Computed values

According to DFT (LDA), cubic Ti-Al compound TiAl2 in No. 225 has a conventional cell volume of 229.8 Å³, a number of formula units Z of 4 and a volume per atom of 19.15 Å³. According to DFT (r2SCAN), zincblende boron nitride has a conventional cell volume (Z = 4) of 47.04 Å³. According to DFT (r2SCAN), Be in P63/mmc has a conventional cell volume (12 atoms) of 98.16 Å³. At the BEEF-vdW level, rhombohedral BiSr2SbO6 in No. 148 shows a conventional cell volume (hexagonal axes, 30 atoms) of 462.9 Å³. According to PBE+U, monoclinic CoF3 (cobalt trifluoride) in No. 15 has a conventional cell volume (16 atoms) of 213.0 Å³. According to DFT (r2SCAN), tetragonal calcium nickel tin arsenide (CaNi2SnAs) in No. 107 has a conventional cell volume of 181.7 Å³ and a number of atoms in the cell of 10. According to DFT (r2SCAN), tetragonal barium cadmium antimonide (BaCdSb2) in No. 129 has a conventional cell volume of 260.4 Å³ and a number of atoms in the cell of 8. According to DFT (PBEsol), tetragonal magnesium aluminum zirconium oxide (MgAl2ZrO6) in No. 123 has a conventional cell volume of 94.96 Å³ and a number of formula units Z of 1. According to MACE-MPA-0 (machine-learned potential), rhombohedral KBiO3 (potassium bismuthate) in No. 167 has a conventional cell volume (hexagonal axes) of 473.6 Å³, a number of atoms in the cell of 30 and a volume per atom of 15.79 Å³. At the DFT (PBEsol) level, orthorhombic V-W compound VW3 in No. 71 shows a conventional cell volume of 119.9 Å³ and a number of atoms in the cell of 8. At the DFT (LDA) level, orthorhombic hafnium molybdenum nitride (Hf3MoN2) in No. 44 shows a conventional cell volume of 169.4 Å³ and a number of formula units Z of 2. According to DFT (PBEsol), KLaZr2O6 in Amm2 has a conventional cell volume (20 atoms) of 280.3 Å³. At the r2SCAN+rVV10 level, monoclinic cesium lutetium oxide (Cs3LuO3) in No. 12 shows a conventional cell volume of 713.4 Å³ and a number of atoms in the cell of 28. According to DFT (r2SCAN), cubic cesium potassium aluminum chloride (Cs2KAlCl6) in No. 225 has a conventional cell volume (40 atoms) of 1203 Å³. According to rigid-ion Morse (force field), argutite (germanium dioxide) has a conventional cell volume (6 atoms) of 56.43 Å³. At the r2SCAN+rVV10 level, monoclinic LiRbSi10O21 in No. 13 shows a conventional cell volume (Z = 2) of 869.2 Å³. At the DFT (r2SCAN) level, tetragonal titanium aluminum antimonide (Ti2AlSb3) in No. 115 shows a conventional cell volume (Z = 1) of 122.1 Å³. According to GFN1-xTB (tight binding), trigonal ordered NbS1.5Se0.5 in No. 156 has a conventional cell volume (6 atoms) of 98.94 Å³. At the r2SCAN+rVV10 level, orthorhombic GaKGeTe3 in No. 63 shows a conventional cell volume of 747.1 Å³ and a number of formula units Z of 4. According to DFT (r2SCAN), tetragonal Mn-Ga-Al compound MnGaAl in No. 129 has a conventional cell volume (6 atoms) of 89.34 Å³. According to DFT (PBEsol), orthorhombic LiNO2 in No. 44 has a conventional cell volume of 80.55 Å³, a number of formula units Z of 2 and a volume per atom of 10.07 Å³. At the DFT (r2SCAN) level, Ba2La2Cu2ZnSiO10 in Aea2 shows a conventional cell volume of 988.6 Å³, a number of formula units Z of 4 and a volume per atom of 13.73 Å³. At the hybrid DFT (HSE06) level, scheelite-type calcium molybdate shows a conventional cell volume (Z = 4) of 314.7 Å³. At the DFT (r2SCAN) level, orthorhombic VO(OH) (vanadium oxyhydroxide) in No. 31 shows a conventional cell volume of 65.60 Å³ and a number of atoms in the cell of 8. According to DFT (PBE), orthorhombic YF3 (yttrium fluoride) in No. 63 has a conventional cell volume (16 atoms) of 198.1 Å³. According to DFT (PBEsol), hexagonal Au-Ag-Sn compound Au2AgSn3 in No. 187 has a conventional cell volume of 269.6 Å³, a number of formula units Z of 2 and a volume per atom of 22.46 Å³. According to DFT (r2SCAN), AuGaNBr in R3m has a conventional cell volume (hexagonal axes) of 214.6 Å³, a number of formula units Z of 3 and a volume per atom of 17.89 Å³. At the DFT (r2SCAN) level, RhPdAs in F-43m shows a conventional cell volume (12 atoms) of 192.2 Å³. According to DFT (r2SCAN), tetragonal strontium osmium gallium boride (SrOs2Ga2B) in No. 123 has a conventional cell volume (6 atoms) of 100.4 Å³ and a volume per atom of 16.74 Å³. According to r2SCAN+rVV10, β-cristobalite silica in No. 122 has a conventional cell volume of 172.9 Å³ and a number of atoms in the cell of 12. According to r2SCAN+rVV10, trigonal lead cadmium chloride (PbCdCl6) in No. 149 has a conventional cell volume (Z = 1) of 220.2 Å³ and a volume per atom of 27.53 Å³. At the r2SCAN+rVV10 level, B1 barium selenide shows a conventional cell volume (8 atoms) of 288.6 Å³ and a volume per atom of 36.08 Å³.